DFT results

| formula | symmetry | method | result |
|---|---|---|---|
| TiZrC2 | I41/amd | DFT-r2SCAN | lowest zone-center optical phonon frequency (negative if imaginary) 208.9 cm^-1 |
| Zr2FeCo | Fm-3m, #225 | DFT-r2SCAN | E_form -0.18 eV atom⁻¹ |